Crystal, Space group, Method, Cell volume [Å³], Number of formula units Z
Mg2HgZnSeTe3, #8, HISS, 492.4, 2